Simulation summary

r2SCAN meta-GGA run on AgCu7 [Fm-3m, No. 225] finished: photon-energy span of the hyperbolic band = 0.00 eV, CIE 1976 lightness (L*) = 85.5, minimum ħω_p over polarizations = 8.69 eV, middle principal plasma frequency normalised by the highest = 1, luminous transmittance in daylight (200 nm film) = 0.00 %, localised surface plasmon Q factor (−ε_1/ε_2) for 555 nm light = 1.06